According to PET-OMat-S (machine-learned potential), Ta₂WMo₂ [Cm] has a unit cell volume of 167.4 Å³ and a number of formula units Z of 2.
According to r2SCAN, Ti₂WCr₃ [P4/mmm] has a unit cell volume of 85.62 Å³ and a number of formula units Z of 1.
According to r2SCAN+rVV10, Cu3TaTe4 [P-43m] has a unit cell volume (8 atoms) of 205.5 Å³.
According to SevenNet-0+D3(BJ) (machine-learned potential), tantalum(V) oxide [Pbam] (remark: doubtful: it relaxed to a cell whose proportions differ from the given one's by over 8%) has a unit cell volume (Z = 2) of 233.4 Å³ and a volume per atom of 16.67 Å³.
At the r2SCAN+rVV10 level, Y₆SnTe₃S₂ [C2/m] shows a unit cell volume (24 atoms) of 633.8 Å³ and a volume per atom of 26.41 Å³.
At the PBEsol level, Li₂Ba₂BiAs [P6̄m2] shows a unit cell volume (6 atoms) of 175.2 Å³ and a volume per atom of 29.19 Å³.
At the GFN1-xTB (tight binding) level, GeSi₅ [I4̄m2] shows a unit cell volume of 268.1 Å³ and a number of formula units Z of 2.
According to PBEsol, BaHgAsH [P4/nmm] has a unit cell volume of 172.9 Å³ and a number of atoms in the cell of 8.
According to PBEsol, CdZnS₂ [P4̄m2] has a unit cell volume of 87.33 Å³, a number of formula units Z of 1 and a volume per atom of 21.83 Å³.
At the PBEsol level, TiSiC2 [P3m1] shows a unit cell volume (Z = 3) of 138.9 Å³.
At the LDA level, manganese disilicide [Fm3̄m] (remark: doubtful) shows a unit cell volume of 155.3 Å³ and a number of atoms in the cell of 12.
At the MACE-MPA-0 (machine-learned potential) level, Pb₂RuNbO₆ [I4/m] shows a unit cell volume of 266.8 Å³ and a number of atoms in the cell of 20.
According to SevenNet-0 (machine-learned potential), YAlN₂ [P3m1] has a unit cell volume (Z = 1) of 59.22 Å³.
According to PBEsol, chalcopyrite zinc silicon nitride has a unit cell volume of 163.3 Å³ and a number of formula units Z of 4.
At the PBEsol level, ZrAgSn2 [P4/mmm] shows a unit cell volume of 83.09 Å³ and a number of atoms in the cell of 4.
At the r2SCAN+U level, KFeTi₂O₆ [C2/c] shows a unit cell volume of 614.4 Å³, a number of atoms in the cell of 40 and a volume per atom of 15.36 Å³.
At the SevenNet-l3i5 (machine-learned potential) level, CsSn2AsBr2 [P-6m2] shows a unit cell volume (Z = 1) of 213.3 Å³.
According to r2SCAN, TaGa3 [I4/mmm] has a unit cell volume of 124.4 Å³ and a number of formula units Z of 2.
At the rev-vdW-DF2 level, PbGe₃STe₃ [Pm] shows a unit cell volume of 221.7 Å³ and a number of atoms in the cell of 8.
At the r2SCAN level, MgTi₂Ta [P4/mmm] shows a unit cell volume (4 atoms) of 74.88 Å³ and a volume per atom of 18.72 Å³.
At the PBEsol level, LiMnF3 [P213] (remark: not the ground state) shows a unit cell volume of 226.3 Å³ and a number of atoms in the cell of 20.
According to r2SCAN, Zr3NbFe4 [P4/mmm] has a unit cell volume (8 atoms) of 125.8 Å³.
At the r2SCAN level, Cd₂HgZnSe₃S [Pmm2] shows a unit cell volume of 211.1 Å³ and a number of formula units Z of 1.
According to PBEsol, Cu₂Al [I4/mmm] has a unit cell volume (6 atoms) of 73.38 Å³.